First-principles data

cubic perovskite cesium lead bromide by HSE06 → unit cell volume (5 atoms) 211.9 Å³
Cu₄SnO₅ (I4/m, no. 87) by r2SCAN → unit cell volume (20 atoms) 214.7 Å³
Th2Pd2In (P4/mbm) by PET-MAD-S 1.6 (machine-learned potential) → conventional cell volume (10 atoms) 239.7 Å³, volume per atom 23.97 Å³
ZnInAsSe (R3m, no. 160) by SevenNet-0 (machine-learned potential) → conventional cell volume (hexagonal axes, Z = 3) 323.1 Å³, volume per atom 26.93 Å³
Sr2LuSbO6 (C2/m) by r2SCAN → cell volume V (Z = 2) 276.5 Å³, volume per atom 13.82 Å³
Cr3Si-type Nb₃Rh by PET-OMAD-S (machine-learned potential) → volume of the conventional unit cell (Z = 2) 133.4 Å³
KHf2PbS6 (C2/c) by r2SCAN → cell volume V 1018 Å³, number of atoms in the cell 40, volume per atom 25.44 Å³
Ga₄BP₅ (R3m, no. 160) by PBEsol → volume of the unit cell (hexagonal axes, Z = 3) 551.0 Å³
TaV₄ (I4/m, no. 87) by BEEF-vdW → unit-cell volume 145.2 Å³, number of atoms in the cell 10
cubic SrRuO3 (Pm-3m) by CHGNet 0.3.0 (machine-learned potential) → unit-cell volume (5 atoms) 63.19 Å³
CaSnF6 (P312) by PBEsol → cell volume V (Z = 1) 123.2 Å³
Mg₂BeHg₉S₆Te₆ (Cm, no. 8) by HSE12+SOC → unit cell volume 1371 Å³, number of atoms in the cell 48
Cu2AgB (R3m) by PET-OMat-S (machine-learned potential) → unit-cell volume (hexagonal axes) 147.3 Å³, number of atoms in the cell 12
Sr₂CrO₃Cl (P4/nmm, no. 129) by r2SCAN+U → unit-cell volume 218.5 Å³, number of atoms in the cell 14, volume per atom 15.61 Å³
ZrTiTa₂Si₄ (Pmm2, no. 25) by PET-OMat-S (machine-learned potential) → conventional cell volume 130.0 Å³, number of formula units Z 1, volume per atom 16.25 Å³
tungsten dioxide (WO₂) (P6₃/mmc, no. 194) by r2SCAN+rVV10 → unit-cell volume 67.98 Å³, number of atoms in the cell 6
Ca2ScBiO6 (Fm-3m) by LDA → volume of the conventional unit cell 532.4 Å³, number of atoms in the cell 40
K2TaNbO6 (P4/mmm) by WC → cell volume V 126.9 Å³, number of formula units Z 1
HfZr2TiO8 (R3m) by PBEsol → volume of the unit cell (hexagonal axes, 36 atoms) 372.5 Å³
In₂BSb₃ (I-4m2, no. 119) by SevenNet-l3i5 (machine-learned potential) → volume of the conventional unit cell 354.5 Å³, number of atoms in the cell 12
Sc₂ZnAl (P4/mmm, no. 123) by PBEsol → unit cell volume 73.70 Å³, number of atoms in the cell 4
NbRu₂Pt (P4/mmm, no. 123) by PET-OMat-S (machine-learned potential) → volume of the conventional unit cell (Z = 1) 60.35 Å³
CdAs2S4 (R-3m) by PET-MAD-S 1.6+D3(BJ) (machine-learned potential) → volume of the conventional unit cell (hexagonal axes, 21 atoms) 425.8 Å³
YAu₂ (I4/mmm, no. 139) by PET-OMATPES (a learned potential that was trained on r2SCAN), at its own relaxed structure and not DFT's → unit cell volume (6 atoms) 125.2 Å³
TiNbAl₆ (P4/mmm, no. 123) by OFR2 → unit cell volume (Z = 1) 123.5 Å³
NbInPb (Cmcm, no. 63) by PBEsol → cell volume V 257.6 Å³, number of formula units Z 4
Ag₂Al₂Se₃Te (C2, no. 5) by SevenNet-0+D3(BJ) (machine-learned potential) → volume of the conventional unit cell 410.7 Å³, number of atoms in the cell 16
NaTcCl₅ (C2/c, no. 15) by r2SCAN+rVV10 → conventional cell volume 668.9 Å³, number of atoms in the cell 28, volume per atom 23.89 Å³
Ba₃CaTi₄O₁₂ (I4mm, no. 107) by r2SCAN → volume of the unit cell 512.0 Å³, number of formula units Z 2, volume per atom 12.80 Å³
Ti₃Mn₂Fe (P4/mmm, no. 123) by PET-OMat-S (machine-learned potential) → conventional cell volume 78.99 Å³, number of atoms in the cell 6, volume per atom 13.17 Å³
Hf₂V₂C₃ (R-3m, no. 166) by r2SCAN → unit cell volume (hexagonal axes, Z = 3) 250.3 Å³
SiSbTe₃ (P1, no. 1) by rev-vdW-DF2 → unit cell volume (Z = 3) 444.3 Å³